At the DFT (PBEsol) level, S2 Se1 Y4 in R3̄m shows a unit-cell volume (hexagonal axes, Z = 3) of 488.0 Å³. According to DFT (r2SCAN), Ga2 O4 V1 in Imma has a unit cell volume of 291.5 Å³ and a number of formula units Z of 4. According to r2SCAN+rVV10, ThP2S6 in P42/m has a cell volume V of 470.9 Å³ and a number of atoms in the cell of 18. At the DFT (r2SCAN) level, As4 Ca1 Mg5 in P3̄m1 shows a unit-cell volume (10 atoms) of 221.9 Å³. According to DFT (PBEsol), Cd4 S4 Te1 Zn1 in I4̄m2 has a unit cell volume of 503.4 Å³, a number of formula units Z of 2 and a volume per atom of 25.17 Å³. According to optB86b-vdW, Ge3Si in R3m has a volume of the conventional unit cell (hexagonal axes) of 268.6 Å³ and a number of formula units Z of 3. According to r2SCAN+D3(BJ), Ga6 S1 Se5 in P3m1 has a unit-cell volume (12 atoms) of 288.3 Å³. At the r2SCANh level, Tl4Au6Se5 in P31m shows a cell volume of 441.3 Å³ and a number of atoms in the cell of 15. According to DFT (r2SCAN), CaPaSb2 in R-3m has a conventional cell volume (hexagonal axes, Z = 3) of 386.6 Å³. According to DFT (r2SCAN), Al1 Cd1 S1 Sb1 in R3m has a volume of the unit cell (hexagonal axes, 12 atoms) of 328.0 Å³. According to DFT (PBEsol), Mg2 Pb1 Pt1 Sr1 in I4mm has a cell volume V of 247.6 Å³, a number of formula units Z of 2 and a volume per atom of 24.76 Å³. According to DFT (LDA), O8 Sn1 Sr6 in Fm3̄m has a volume of the conventional unit cell (60 atoms) of 998.3 Å³.